Q: What does r2SCAN give for LaIrAl (Pnma)?
A: The conventional cell volume (12 atoms) is 252.0 Å³.

Task: estimate the r²SCAN+U result for FePdTeO6 (P4_2nm).
Answer: cell volume (18 atoms) 200.9 Å³ and volume per atom 11.16 Å³

Q: What does r2SCAN give for La3Y3Al2 (P-6m2)?
A: The conventional cell volume (8 atoms) is 233.5 Å³.

Task: estimate the r2SCAN result for LuIrSn (F-43m).
Answer: volume of the conventional unit cell 271.8 Å³, number of formula units Z 4 and volume per atom 22.65 Å³

Q: What does r2SCAN give for Sc5Ru4Ga (P4/mmm)?
A: The unit cell volume is 168.0 Å³ and the number of atoms in the cell is 10.

Q: What does r2SCAN give for ThNiZnGe2 (I-4m2)?
A: The unit-cell volume (Z = 2) is 176.2 Å³.

Task: estimate the MACE-MPA-0 (machine-learned potential) result for skutterudite EuOs4Sb12.
Answer: cell volume 831.3 Å³ and number of formula units Z 2

Task: estimate the r²SCAN+D3(BJ) result for LaRhSb2 (P4/nmm).
Answer: volume of the conventional unit cell (8 atoms) 198.4 Å³

Task: estimate the r²SCAN+rVV10 result for SrNiO3 (Pnma).
Answer: unit-cell volume (Z = 4) 237.0 Å³

Task: estimate the r2SCAN result for V5Co (P4/mmm).
Answer: unit-cell volume 75.77 Å³, number of formula units Z 1 and volume per atom 12.63 Å³

Q: What does r²SCAN+SOC give for LaNi2Mg (R-3m)?
A: The volume of the conventional unit cell (hexagonal axes) is 234.9 Å³ and the number of formula units Z is 3.

Q: What does r2SCAN give for Sr2GaSi3 (P-6m2)?
A: The unit-cell volume (6 atoms) is 139.7 Å³.

Task: estimate the r²SCAN+U result for TiMoF6 (C2/m).
Answer: unit cell volume (16 atoms) 251.8 Å³

Q: What does PBEsol give for Sr2AlSbO6 (I4/m)?
A: The unit cell volume is 234.1 Å³, the number of atoms in the cell is 20 and the volume per atom is 11.71 Å³.

Task: estimate the PBEsol result for AgSbO3 (C2/m).
Answer: conventional cell volume 281.1 Å³ and number of formula units Z 4

Q: What does r2SCAN give for PdCu5Ga2 (Pbam)?
A: The cell volume (Z = 2) is 201.6 Å³.

Q: What does r2SCAN give for BaSr3Zn3 (R-3m)?
A: The volume of the conventional unit cell (hexagonal axes) is 1697 Å³ and the number of formula units Z is 6.

Q: What does r2SCAN give for WSiC2 (Cm)?
A: The unit cell volume is 464.3 Å³, the number of atoms in the cell is 40 and the volume per atom is 11.61 Å³.

Q: What does LDA give for HfZrPtAu (P4mm)?
A: The unit cell volume is 72.68 Å³, the number of formula units Z is 1 and the volume per atom is 18.17 Å³.

Task: estimate the SevenNet-l3i5 (machine-learned potential) result for B1 InN.
Answer: volume of the unit cell 104.5 Å³ and number of atoms in the cell 8

Q: What does optB86b-vdW give for Zr2FeIn (P4/mmm)?
A: The volume of the unit cell is 75.61 Å³ and the number of atoms in the cell is 4.

Q: What does PBEsol give for Au2InPd7Sn2 (Cm)?
A: The cell volume V is 391.8 Å³ and the number of atoms in the cell is 24.

Q: What does rVV10 give for PbFe2I6 (C2/m)?
A: The unit-cell volume (Z = 2) is 648.2 Å³.

Task: estimate the PBE result for K2PdCl4 (P4/mmm).
Answer: volume of the unit cell (Z = 1) 216.7 Å³

Task: estimate the PBE+D3 result for NbMn2 (P6_3/mmc).
Answer: volume of the unit cell (Z = 4) 154.4 Å³

Q: What does r²SCAN+D4 give for NO2 (Im-3)?
A: The unit-cell volume is 636.8 Å³ and the number of formula units Z is 12.

Q: What does r2SCAN give for Hg2ZnTe3 (P-3m1)?
A: The cell volume V (Z = 1) is 159.9 Å³.

Task: estimate the r2SCAN result for V12Co8ZnSi3 (R-3m).
Answer: unit cell volume (hexagonal axes) 882.0 Å³ and number of atoms in the cell 72

Q: What does r²SCAN+rVV10 give for InAlS2 (Cc)?
A: The conventional cell volume is 1577 Å³ and the number of formula units Z is 16.

Task: estimate the r2SCAN result for Ca3PbSn2 (P4/mmm).
Answer: unit cell volume 169.9 Å³ and number of formula units Z 1

Task: estimate the r2SCAN result for Cs3SbS2F4 (C2).
Answer: unit cell volume (20 atoms) 535.2 Å³ and volume per atom 26.76 Å³

Q: What does HSE06 give for YInOSe2 (P4/nmm)?
A: The cell volume is 211.5 Å³ and the number of formula units Z is 2.